Task: estimate the HSE result for NaLiMnSe₃ [#11].
Answer: theoretical Eg (one spin channel) 2.19 eV

Task: estimate the HSE result for ScCoNiSn [F-43m].
Answer: theoretical Eg (one spin channel) 0.65 eV

Q: What does HSE give for K₃LiMn₂Br₉ [#164]?
A: The theoretical Eg (one spin channel) is 4.31 eV.

Q: What does HSE give for Sr₄Mn₃Ge₃O₁₅ [#176]?
A: The theoretical Eg (one spin channel) is 5.22 eV.

Task: estimate the HSE result for Pd₂Br₅Cl [#38].
Answer: theoretical Eg (one spin channel) 1.87 eV

Q: What does HSE give for rutile-type CrO₂?
A: The theoretical Eg (one spin channel) is 3.77 eV.

Q: What does HSE give for Fr₂CdZn₃F₁₂ [#166]?
A: The theoretical Eg (one spin channel) is 6.99 eV.

Task: estimate the HSE result for FePdIrO6 [P-31c].
Answer: theoretical Eg (one spin channel) 1.55 eV

Q: What does HSE give for Ac₃Ni₂AlO₉ [#164]?
A: The theoretical Eg (one spin channel) is 3.76 eV.

Task: estimate the HSE result for Ag₂PO₄ [#139].
Answer: theoretical Eg (one spin channel) 2.83 eV

Q: What does HSE give for Ba₂ZnTaO₆ [#225]?
A: The theoretical Eg (one spin channel) is 6.10 eV.

Q: What does HSE give for ZnP₃O₉ [#9]?
A: The theoretical Eg (one spin channel) is 7.63 eV.

Task: estimate the HSE result for Na₃CeMn₂Se₆ [#12].
Answer: theoretical Eg (one spin channel) 2.28 eV

Task: estimate the HSE result for NiPS₄ [#12].
Answer: theoretical Eg (one spin channel) 1.28 eV

Task: estimate the HSE result for FrMn5Se8 [C2/m].
Answer: theoretical Eg (one spin channel) 2.26 eV

Q: What does HSE give for quadruple perovskite GdCu₃Mn₄O₁₂?
A: The theoretical Eg (one spin channel) is 3.37 eV.

Q: What does HSE give for Rb₄NaCr₃Br₁₂ [#229]?
A: The theoretical Eg (one spin channel) is 4.87 eV.

Q: What does HSE give for CeU2O6 [P-3m1]?
A: The theoretical Eg (one spin channel) is 5.34 eV.

Task: estimate the HSE result for SrCrN₃ [#63].
Answer: theoretical Eg (one spin channel) 1.21 eV

Q: What does HSE give for Ag₂MgAlS₄ [#82]?
A: The theoretical Eg (one spin channel) is 3.37 eV.

Task: estimate the HSE result for Na2AgMnBr6 [P1].
Answer: theoretical Eg (one spin channel) 4.49 eV

Task: estimate the HSE result for Sr₃YMn₂O₈ [#38].
Answer: theoretical Eg (one spin channel) 4.24 eV

Task: estimate the HSE result for Y₆CoSe₅ [#12].
Answer: theoretical Eg (one spin channel) 0.87 eV

Q: What does HSE give for La₃MnSe₆ [#36]?
A: The theoretical Eg (one spin channel) is 2.79 eV.